r2SCAN+rVV10 predicts that C6H14Mn2N2O10P2 (P21/c) has a net magnetization of 0.0 Bohr magnetons per atom.
DFT-r2SCAN gives Sc2Ti2C3 (C2/m) a net magnetization of 0.0 Bohr magnetons per atom.
DFT-r2SCAN predicts that NiIrPt6 (I4/mmm) has a net magnetization of 0.3 Bohr magnetons per atom.
r2SCAN+U gives CaMn2(P2O7)2 (P1) a net magnetization of 0.0 Bohr magnetons per atom.
DFT-r2SCAN predicts that Ti3Ni3Pt2 (Pmmm) has a net magnetization of 0.2 Bohr magnetons per atom.
DFT-PBEsol predicts that the (110) surface plane of Ti4Fe5Al (P4/mmm) (film thickness 4.1 Å) (remark: doubtful) has a net magnetization of 0.5 Bohr magnetons per atom.
DFT-r2SCAN gives GaGe (Imm2) a net magnetization of 0.0 Bohr magnetons per atom.
r2SCAN+rVV10 predicts that CeNb2Sb4 (C2/m) has a net magnetization of 0.0 Bohr magnetons per atom.
DFT-r2SCAN predicts that ZnTi6N4 (P63/mmc) (remark: the magnetic order is undecided) has a net magnetization of 0.0 Bohr magnetons per atom.
r2SCAN+U gives schafarzikite (FeSb2O4) a net magnetization of 0.0 Bohr magnetons per atom.
DFT-r2SCAN gives Mn3N (Amm2) a net magnetization of 0.0 Bohr magnetons per atom.
DFT-r2SCAN predicts that KMnP (P4/nmm) has a net magnetization of 0.0 Bohr magnetons per atom.
r2SCAN+U gives Na2LiCrF6 (P21/c) a net magnetization of 0.3 Bohr magnetons per atom.
r2SCAN+U gives NiAl2GeO6 (R3) (remark: the magnetic order is undecided) a net magnetization of 0.0 Bohr magnetons per atom.
r2SCANh predicts that cubic CaTiO3 has a net magnetization of 0.0 Bohr magnetons per atom.
r2SCAN+rVV10 predicts that Gd(NO3)(OH)2 (P21) has a net magnetization of 0.0 Bohr magnetons per atom.
DFT-r2SCAN predicts that Ti3In5 (Pmmm) has a net magnetization of 0.0 Bohr magnetons per atom.
PBEsol+SOC predicts that PdNi2Co2In (P3m1) has a net magnetization of 0.6 Bohr magnetons per atom.
r2SCAN+rVV10 predicts that C22H26Br2CuN2O4 (P-1) has a net magnetization of 0.0 Bohr magnetons per atom.
r2SCAN+U predicts that Ba7Cr(BO3)6 (P-1) has a net magnetization of 0.1 Bohr magnetons per atom.
DFT-r2SCAN predicts that KErO2 (R-3m) (under uniaxial strain of +1.6% in the [0001] direction) has a net magnetization of 0.8 Bohr magnetons per atom.
DFT-r2SCAN predicts that RbK4Pu3O12 (Im-3m) has a net magnetization of 0.1 Bohr magnetons per atom.
r2SCAN+U predicts that RbCoPuCl6 (P312) has a net magnetization of 0.2 Bohr magnetons per atom.
r2SCAN+U gives FeH2P3O10 (P21/c) a net magnetization of 0.0 Bohr magnetons per atom.